compound; space group; method; result
TaNbCo6; P4/mmm; MACE-MPA-0 (machine-learned potential); unit-cell volume (8 atoms) 97.42 Å³
Zr4C2SbSe; #187; DFT-r2SCAN; unit-cell volume (Z = 1) 138.2 Å³
Ba2IrAuN; #123; DFT-r2SCAN; unit-cell volume (5 atoms) 125.6 Å³
TiTaCN; #123; DFT-PBEsol; "unit-cell volume 40.67 Å³; number of atoms in the cell 4"
Sn5Ge4Si; #44; GFN1-xTB (tight binding); "unit-cell volume 562.0 Å³; number of formula units Z 2; volume per atom 28.10 Å³"
In3BO6; #62; DFT-r2SCAN; unit-cell volume (Z = 4) 465.6 Å³
Nb3V2Cr; #10; vdW-DF2; "unit-cell volume 98.12 Å³; number of formula units Z 1"
L21 ErCu2In; -; MACE-MPA-0 (machine-learned potential); "unit-cell volume (16 atoms) 292.2 Å³; volume per atom 18.26 Å³"
Ag2In4Ni2BiSb3; #5; DFT-HSE06; "unit-cell volume 525.6 Å³; number of formula units Z 2"
Ni2CuIn3; #65; PET-OMat-S (machine-learned potential); unit-cell volume (Z = 2) 215.5 Å³
PbSnS2; R-3m; DFT-PBEsol; unit-cell volume (hexagonal axes, 12 atoms) 295.5 Å³
Sc2Au2Cd3; #166; DFT-PBEsol; "unit-cell volume (hexagonal axes) 419.4 Å³; number of atoms in the cell 21"
WMn2B2; #83; DFT-r2SCAN; "unit-cell volume 197.2 Å³; number of formula units Z 4"
Fe3B2; #127; DFT-r2SCAN; "unit-cell volume (Z = 2) 88.20 Å³; volume per atom 8.820 Å³"
K2NiPdF6; Fm-3m; DFT-PBE; "unit-cell volume 587.6 Å³; number of atoms in the cell 40; volume per atom 14.69 Å³"
CsHf2N3; #164; vdW-DF-cx; unit-cell volume (6 atoms) 89.56 Å³
NbSe2Cl2; #2; r2SCAN+rVV10; "unit-cell volume 237.7 Å³; number of atoms in the cell 10"
C10H12As2O8S2; P-1; SevenNet-0+D3(BJ) (machine-learned potential); unit-cell volume (34 atoms) 358.9 Å³
BaMnSbSe4; #14; DFT-r2SCAN; "unit-cell volume 832.7 Å³; number of formula units Z 4"
Mn2TiO6; C2/m; r2SCAN+U; "unit-cell volume 183.8 Å³; number of formula units Z 2"
B6NAs5; Pmm2; DFT-r2SCAN; "unit-cell volume 148.0 Å³; number of atoms in the cell 12"
Fr2PdF5; #123; DFT-r2SCAN; "unit-cell volume 185.3 Å³; number of formula units Z 1"
Ca3SiO4Cl2; #14; DFT-r2SCAN; "unit-cell volume (40 atoms) 657.2 Å³; volume per atom 16.43 Å³"
SnZnTeSe; #160; DFT-PBE; unit-cell volume (hexagonal axes, Z = 6) 694.8 Å³
B2 LuAu; -; DFT-PBE; unit-cell volume (2 atoms) 43.18 Å³
perovskite BaZrS3; -; PBE0; "unit-cell volume 497.8 Å³; number of atoms in the cell 20"
Zn4GeO6; R3; DFT-HSE06; "unit-cell volume (hexagonal axes) 430.7 Å³; number of formula units Z 3"
HfMoCo4; F-43m; r2SCAN+rVV10; "unit-cell volume 295.3 Å³; number of formula units Z 4"
Bi3InS6; #36; r2SCAN+rVV10; "unit-cell volume 1008 Å³; number of formula units Z 4"
Ca3Pd7P2; #65; DFT-r2SCAN; unit-cell volume (Z = 2) 430.3 Å³
CsCu2F3; #71; DFT-PBEsol; unit-cell volume (Z = 2) 197.9 Å³
C3H10NO3P; #4; r2SCAN+rVV10; unit-cell volume (72 atoms) 588.2 Å³